Simulation summary

formula, space group, theory, result
ZrMo3O8, "P-3m1, No. 164", r2SCAN, conventional cell volume (24 atoms) 277.2 Å³
BaSrMgIn, "F-43m, No. 216", r2SCAN, conventional cell volume (Z = 4) 595.2 Å³
Ti3Si2N6, "P-3m1, No. 164", r2SCAN, conventional cell volume 113.6 Å³; number of formula units Z 1
Cd5SSe4, "I-4, No. 82", HISS, conventional cell volume 555.1 Å³; number of formula units Z 2